DFT results

compound  symmetry  method  remark  ratio of electrical conductivity to relaxation time along the highest-conductivity axis at 600 K without doping [×10¹⁸ per Ω m s]  ratio of electrical conductivity to relaxation time along the highest-conductivity axis at 900 K without doping [×10¹⁸ per Ω m s]  undoped σ/τ along the second-best conducting axis at 600 K [×10¹⁸ per Ω m s]  undoped σ/τ along the second-best conducting axis at 900 K [×10¹⁸ per Ω m s]  electrical conductivity divided by relaxation time (undoped, third-best conducting axis, 600 K) [×10¹⁸ per Ω m s]  electrical conductivity divided by relaxation time (undoped, third-best conducting axis, 900 K) [×10¹⁸ per Ω m s]
Cu2Nb8O21  C2/m  r2SCAN + SOC  The undoped crystal's own electrons and holes change the coefficient by 10 μV/K or more up to 10¹⁸ per cm³ at 600 K and up to 10¹⁹ at 900 K, and the second set's often at heavier doping and lower temperature too. Those values, of which some even have their sign reversed, hang on the gap, and on giving electrons and holes the same relaxation time. r2SCAN usually makes a gap too narrow. HSE06 gives these bands a gap of 2.09 eV; The holes are so heavy that they may hop rather than move in bands, which the calculation assumes  0.00096  0.029  0.00057  0.019  0.00056  0.018